DFT results

r2SCAN meta-GGA predicts that La$_5$InAl$_5$ (P$\bar{6}$m2, #187) has a mean net atomic charge of La from Bader analysis of 1.06 e, a mean net atomic charge of In from Bader analysis of -1.75 e and a mean net atomic charge of Al from Bader analysis of -0.71 e.

r2SCAN meta-GGA gives Y$_4$Fe$_4$Co$_{12}$B$_3$C (P$\bar{6}$m2, #187) a mean net atomic charge of Y from Bader analysis of 1.66 e, a mean net atomic charge of Fe from Bader analysis of -0.04 e, a mean net atomic charge of Co from Bader analysis of -0.30 e, a mean net atomic charge of B from Bader analysis of -0.57 e and a mean net atomic charge of C from Bader analysis of -1.15 e.

r2SCAN meta-GGA predicts that ordered Zn$_{0.5}$Cd$_{0.5}$SnP$_{1.5}$Sb$_{0.5}$ (P1, #1) has a density of 5.015 g cm⁻³, an average nearest-neighbor distance ⟨d$_{NN}$⟩ of 2.483 Å, a lattice parameter a of 5.927 Å, a b of 5.960 Å, a c-axis lattice parameter of 7.208 Å and an average distance from the Cd site to its 4 nearest neighbors of 2.624 Å.

r2SCAN meta-GGA gives CaPtIn4 (Cmcm) a D(E$_F$) with spin-orbit interaction of 0.30 per eV per atom.

r²SCAN+rVV10 and r²SCAN predicts that Sn2WO5 (P21/c) has a Frohlich coupling strength for holes of 4.42, a hole polaron binding energy of 231 meV and an effective LO phonon energy ħω_LO of 50 meV.

HSE06 hybrid DFT predicts that a caustic soda(001) slab (P2$_1$/m, #11) (outermost layer H, subsurface O, from the bulk band edges) has a surface ionization potential of 5.0 eV.

r2SCAN meta-GGA predicts that Ca$_2$Pd$_4$GeSb$_3$ (P$\bar{4}$m2, #115) has a Ca 3d PDOS at E$_F$ (states/eV/Ca atom) of 0.33, a Pd 4d PDOS at E$_F$ (states/eV/Pd atom) of 0.35, a Ge 4s PDOS at E$_F$ (states/eV/Ge atom) of 0.15, a Ge 4p PDOS at E$_F$ (states/eV/Ge atom) of 0.40, a Sb 5s PDOS at E$_F$ (states/eV/Sb atom) of 0.057 and a Sb 5p PDOS at E$_F$ (states/eV/Sb atom) of 0.61.

r2SCAN meta-GGA predicts that Sc6Zn3Ga (P21/m) has a DOS at E$_F$ of 0.81 per eV per atom.